VUC2 (Pnma)
functional: r2SCAN
unit-cell volume: 190.2 Å³
number of formula units Z: 4